| Compound | Symmetry | System | Method | Remark | Result |
|---|---|---|---|---|---|
| non-crystalline (Y2O3)0.242(HfO2)0.385(ZrO2)0.373 | - | - | r2SCAN+rVV10 | a learned potential made the glass; this method failed its lab check; its conductivities tend to be low | thermal conductivity (Allen-Feldman, 600 K) 1.06 W/(m K) |
| SrSiTeO6 | P-31c, No. 163 | - | r2SCAN shifted to the HSE06 gap | - | refractive index for 589 nm light polarised normal to the c axis 1.80; nc(589 nm) 1.74 |
| Fe6O5F7 | P1, No. 1 | - | r2SCAN+U | - | energy above hull (E_hull) 43 meV/atom; crystallographic density Dx 4.53 g/cm^3 |
| RuRh3Al4 | Im-3m, No. 229 | spin-orbit: if heavy | phonons alone in r2SCAN, at 300 K | - | ρph(300 K) from r2SCAN with any SOC correction 3.03 μΩ-cm; r2SCAN electron mean free path at 300 K, including any spin-orbit correction 63.3 nm |